Calculated properties

Compound; Space group; System; Theory; Remark; Result
Li2CdSnS4; Pmn21; indium substitutional on cadmium, at the chemical potential limit most favorable to the defect; r2SCAN with HSE06 band edges; further charges may be stable; "E_f(q = +1, EF = E_VBM) -1.71 eV; E_f(q = -1, EF = E_VBM) 4.13 eV"
anti-CdCl2-type Cs2O; -; cesium vacancy, at the chemical potential limit most favorable to the defect; r2SCAN+rVV10 with HSE06 band edges; -; "E_f(q = +1, EF = E_VBM) 0.68 eV; E_f(q = 0, EF = E_VBM) 1.36 eV; E_f(q = -1, EF = E_VBM) 2.14 eV"
Y6WO12; R-3; carbon substitutional on oxygen, Wyckoff position 18f (0.04, 0.18, 0.89), at the chemical potential limit most favorable to the defect; r2SCAN with HSE06 band edges; further charges may be stable; "E_f(q = +4, EF = E_VBM) -6.76 eV; E_f(q = +3, EF = E_VBM) -4.00 eV; E_f(q = +2, EF = E_VBM) -0.67 eV; E_f(q = +1, EF = E_VBM) 1.62 eV; E_f(q = 0, EF = E_VBM) 4.55 eV; E_f(q = -1, EF = E_VBM) 7.36 eV"
NdPS; Pnma; Cl on S's site, site 4c at 0.48 0.25 0.69, in the growth that favours it most; r2SCAN with HSE06 band edges; -; "E_f(q = +1, EF = E_VBM) -0.72 eV; E_f(q = 0, EF = E_VBM) 0.02 eV"
BaIn2O4; P21/m; tin substitutional on indium, Wyckoff position 2e (0.84, 0.25, 0.89), at the chemical potential limit most favorable to the defect; r2SCAN with HSE06 band edges; -; "E_f(q = +1, EF = E_VBM) -2.42 eV; E_f(q = 0, EF = E_VBM) 1.25 eV"
BaZnO2; P3121; barium vacancy, at the chemical potential limit most favorable to the defect; r2SCAN with HSE06 band edges; further charges may be stable; "E_f(q = -1, EF = E_VBM) 4.36 eV; E_f(q = -2, EF = E_VBM) 5.36 eV"
BaGe2O5; Cmce; interstitial oxygen, at the chemical potential limit most favorable to the defect; r2SCAN with HSE06 band edges; further charges may be stable; "E_f(q = 0, EF = E_VBM) 3.38 eV; E_f(q = -1, EF = E_VBM) 5.67 eV; E_f(q = -2, EF = E_VBM) 7.75 eV"
Cd2ZnO3; Imm2; Zn vacancy, in the growth that favours it most; r2SCAN with HSE06 band edges; further charges may be stable; "E_f(q = +4, EF = E_VBM) 3.91 eV; E_f(q = +2, EF = E_VBM) 3.39 eV; E_f(q = +1, EF = E_VBM) 4.02 eV; E_f(q = 0, EF = E_VBM) 4.27 eV; E_f(q = -2, EF = E_VBM) 6.67 eV"
Cd3Te2Se; Cc; fluorine substitutional on tellurium, lattice site 4a (0.38 0.25 0.64), growth environment most favourable for its incorporation; r2SCAN+rVV10 with HSE06 band edges; -; "E_f(q = +1, EF = E_VBM) 0.38 eV; E_f(q = -1, EF = E_VBM) 2.86 eV"
MgHgCd2Se4; I-42m; holmium substitutional on mercury, at the chemical potential limit most favorable to the defect; r2SCAN+rVV10 with HSE06 band edges; -; "E_f(q = +1, EF = E_VBM) -0.10 eV; E_f(q = 0, EF = E_VBM) 1.49 eV"
Cd4Se3S; Pmn21; interstitial selenium, at the chemical potential limit most favorable to the defect; r2SCAN+rVV10 with HSE06 band edges; -; "E_f(q = +2, EF = E_VBM) 0.92 eV; E_f(q = +1, EF = E_VBM) 0.93 eV; E_f(q = 0, EF = E_VBM) 1.40 eV; E_f(q = -1, EF = E_VBM) 3.91 eV; E_f(q = -2, EF = E_VBM) 5.66 eV"
AgCuZnSnTe4; I-4; lithium substitutional on zinc, at the chemical potential limit most favorable to the defect; r2SCAN+rVV10 with HSE06 band edges; -; "E_f(q = 0, EF = E_VBM) 0.31 eV; E_f(q = -1, EF = E_VBM) 0.37 eV"
cubic GaAs; -; interstitial carbon atom, at the chemical potential limit most favorable to the defect; r2SCAN with HSE06 band edges; -; "E_f(q = +2, EF = E_VBM) 4.56 eV; E_f(q = +1, EF = E_VBM) 4.49 eV; E_f(q = 0, EF = E_VBM) 4.84 eV; E_f(q = -1, EF = E_VBM) 6.18 eV; E_f(q = -2, EF = E_VBM) 7.68 eV"
monoclinic LaBO3; -; magnesium substitutional on lanthanum, at the chemical potential limit most favorable to the defect; r2SCAN with HSE06 band edges; further charges may be stable; "E_f(q = 0, EF = E_VBM) 2.66 eV; E_f(q = -1, EF = E_VBM) 3.92 eV"
AgInS2; Pna21; Mg on In's site, in the growth that favours it most; r2SCAN with HSE06 band edges; -; "E_f(q = +1, EF = E_VBM) 1.06 eV; E_f(q = 0, EF = E_VBM) 1.14 eV; E_f(q = -1, EF = E_VBM) 1.25 eV"
X1-Lu2SiO5; -; chlorine substitutional on oxygen, Wyckoff position 4e (0.29, 0.06, 0.3), at the chemical potential limit most favorable to the defect; r2SCAN with HSE06 band edges; -; "E_f(q = +1, EF = E_VBM) -1.11 eV; E_f(q = 0, EF = E_VBM) 4.24 eV; E_f(q = -1, EF = E_VBM) 8.71 eV"
CaZrV2O8; I-4m2; vanadium vacancy, 2b lattice site, (x, y, z) = (0, 0, 0.5), growth limit where this defect forms most easily; r2SCAN with HSE06 band edges; -; "E_f(q = -4, EF = E_VBM) 17.85 eV; E_f(q = -5, EF = E_VBM) 20.55 eV"
SrY2O4; Cmcm; interstitial oxygen, at the chemical potential limit most favorable to the defect; r2SCAN with HSE06 band edges; -; "E_f(q = +1, EF = E_VBM) 0.96 eV; E_f(q = 0, EF = E_VBM) 1.88 eV; E_f(q = -1, EF = E_VBM) 5.26 eV; E_f(q = -2, EF = E_VBM) 7.77 eV"
InGeSe; R-3m; arsenic substitutional on selenium, at the chemical potential limit most favorable to the defect; r2SCAN+rVV10 with HSE06 band edges; -; "E_f(q = 0, EF = E_VBM) 0.99 eV; E_f(q = -1, EF = E_VBM) 1.01 eV"
BiSe2; C2/m; chlorine substitutional on selenium, 4i site, fractional coordinates 0.35, 0, 0.39, growth regime where this defect forms most readily; r2SCAN+rVV10 with HSE06 band edges; -; "E_f(q = +1, EF = E_VBM) -0.17 eV; E_f(q = 0, EF = E_VBM) 0.86 eV"
C13H8AgF3N2O3S2; P-1; O vacancy, site 2i at 0.29 0.53 0.64, in equilibrium with the phases into which the crystal would decompose; r2SCAN+rVV10 with HSE06 band edges; -; "E_f(q = +1, EF = E_VBM) 1.03 eV; E_f(q = 0, EF = E_VBM) 0.70 eV"
PtOF2; Pca21; interstitial oxygen, reservoirs: phases into which the host would decompose; r2SCAN+rVV10 with HSE06 band edges; -; E_f(q = 0, EF = E_VBM) 2.96 eV
wolframite-type GaTaO4; -; interstitial tantalum, at the chemical potential limit most favorable to the defect; r2SCAN with HSE06 band edges; further charges may be stable; "E_f(q = -1, EF = E_VBM) 10.75 eV; E_f(q = -2, EF = E_VBM) 15.69 eV; E_f(q = -3, EF = E_VBM) 20.86 eV"
NaCdAs; Pnma; antisite cadmium on the sodium sublattice, at the chemical potential limit most favorable to the defect; r2SCAN with HSE06 band edges; -; "E_f(q = +1, EF = E_VBM) 0.11 eV; E_f(q = 0, EF = E_VBM) 0.34 eV"
WO(P2O7); C2/m; sulfur substitutional on oxygen, 4i site, fractional coordinates 0.01, 0, 0.76, growth regime where this defect forms most readily; r2SCAN+rVV10 with HSE06 band edges; further charges may be stable; "E_f(q = +2, EF = E_VBM) -1.42 eV; E_f(q = 0, EF = E_VBM) 0.55 eV"
AgCuCdSiTe4; I-4; Ag on Cd's site, in the growth that favours it most; r2SCAN+rVV10 with HSE06 band edges; -; "E_f(q = 0, EF = E_VBM) 0.42 eV; E_f(q = -1, EF = E_VBM) 0.46 eV"
CdAlSbTe; R3m; antisite aluminum on the cadmium sublattice, at the chemical potential limit most favorable to the defect; r2SCAN+rVV10 with HSE06 band edges; -; "E_f(q = +1, EF = E_VBM) -0.67 eV; E_f(q = 0, EF = E_VBM) 1.09 eV; E_f(q = -1, EF = E_VBM) 2.93 eV"
Ti2O(PO4)2; P-1; tantalum substitutional on titanium, 2i site, fractional coordinates 0.28, 0.77, 0.15, growth regime where this defect forms most readily; r2SCAN with HSE06 band edges; further charges may be stable; E_f(q = +1, EF = E_VBM) -3.21 eV
Lu3Al5O12; Ia-3d; O vacancy, in the growth that favours it most; r2SCAN with HSE06 band edges; further charges may be stable; "E_f(q = +2, EF = E_VBM) -5.97 eV; E_f(q = +1, EF = E_VBM) -2.54 eV; E_f(q = 0, EF = E_VBM) 1.39 eV"
MoSeS; P-3m1; antisite sulfur on the selenium sublattice, at the chemical potential limit most favorable to the defect; r2SCAN+rVV10 with HSE06 band edges; -; E_f(q = 0, EF = E_VBM) -0.04 eV
TiS3; P21/m; selenium substitutional on sulfur, Wyckoff position 2e (0.62, 0.25, 0.83), at the chemical potential limit most favorable to the defect; r2SCAN+rVV10 with HSE06 band edges; -; E_f(q = 0, EF = E_VBM) 0.24 eV
marcasite-type RuSb2; -; interstitial hydrogen atom, at the chemical potential limit most favorable to the defect; r2SCAN with HSE06 band edges; further charges may be stable; E_f(q = +1, EF = E_VBM) 0.81 eV